Calculated properties

r²SCAN+rVV10 with HSE06 band edges gives Co on Dy's site in KDyS2 [R-3m] (remark: further charges may be stable) an unpaired electron count excluding 4f shells at charge +3 of 5, an unpaired electron count excluding 4f shells at charge +1 of 1, an unpaired electron count excluding 4f shells at charge -1 of 3 and an unpaired electron count excluding 4f shells at charge -2 of 2. r²SCAN+rVV10 with HSE06 band edges gives Pr on Na's site in antifluorite Na2Se [Fm-3m] (remark: further charges may be stable) an unpaired electron count excluding 4f shells at charge +2 of 0.00 and an unpaired electron count excluding 4f shells at charge +1 of 1. r²SCAN+rVV10 with HSE06 band edges predicts that substitutional thulium on the tin site in orthorhombic ZrSnS₃ [Pnma] (remark: further charges may be stable) has an unpaired electron count excluding 4f shells at charge +1 of 0.00 and an unpaired electron count excluding 4f shells at charge 0 of 1. r²SCAN with HSE06 band edges predicts that a dysprosium self-interstitial in A-type Dy₂O₃ has an unpaired electron count excluding 4f shells at charge +3 of 0.00, an unpaired electron count excluding 4f shells at charge +2 of 1, an unpaired electron count excluding 4f shells at charge +1 of 2, an unpaired electron count excluding 4f shells at charge 0 of 1 and an unpaired electron count excluding 4f shells at charge -1 of 0.00. r²SCAN with HSE06 band edges gives substitutional thulium on the strontium site in orthorhombic SrZrF₆ [Cmme] (remark: further charges may be stable) an unpaired electron count excluding 4f shells at charge +1 of 0.00 and an unpaired electron count excluding 4f shells at charge 0 of 1.